Simulation summary

According to r2SCAN meta-GGA, Pd9CuSn2 (space group P4/mmm, tetragonal) has an unscreened intraband plasma energy of 3.73 eV, a plasmonic figure of merit −ε′/ε″ at 633 nm of 0.47, a solar absorptance of an opaque sample of 35 %, a visible light transmission (VLT) through a 10 nm film of 22 %, a spectral width of the hyperbolic regime of 0.00 eV and an average interband dielectric loss factor ε″ over the 800–2500 nm band of 43.

At the r²SCAN+rVV10 level, Ba2Ag3SnSb4 (space group P-4m2, tetragonal) shows an unscreened intraband plasma energy of 4.36 eV, a lowest bare plasma energy over all polarisations of 0.75 eV, a first (lowest) plasmon energy of 11.02 eV, a solar absorptance of an opaque sample of 48 %, a visible light transmission (VLT) through a 10 nm film of 27 % and a spectral width of the hyperbolic regime of 0.63 eV.